non-crystalline Ta–Al–Ga–O (21.6 at.% Ta, 8.2 at.% Al, 1.6 at.% Ga and 68.7 at.% O) by r2SCAN+rVV10 (remark: a learned potential made the glass) -> κ_min (Cahill-Pohl, 300 K) 0.83 W/m·K, Cahill-Pohl minimum thermal conductivity at high temperature 0.91 W/m·K, longitudinal elastic wave speed 4.41 km/s, shear-wave velocity V_S 2.41 km/s
non-crystalline Hf–Si–O–N (26.9 at.% Hf, 7.2 at.% Si, 61.3 at.% O and 4.6 at.% N) by r2SCAN+rVV10 (remark: a learned potential made the glass) -> κ_min (Cahill-Pohl, 300 K) 0.94 W/m·K, Cahill-Pohl minimum thermal conductivity at high temperature 1.1 W/m·K, longitudinal elastic wave speed 4.89 km/s, shear-wave velocity V_S 2.61 km/s
non-crystalline Zn–Ga–O (28.8 at.% Zn, 16.9 at.% Ga and 54.2 at.% O) by r2SCAN+rVV10 (remark: a learned potential made the glass) -> κ_min (Cahill-Pohl, 300 K) 0.93 W/m·K, Cahill-Pohl minimum thermal conductivity at high temperature 1.0 W/m·K, longitudinal elastic wave speed 4.97 km/s, shear-wave velocity V_S 2.53 km/s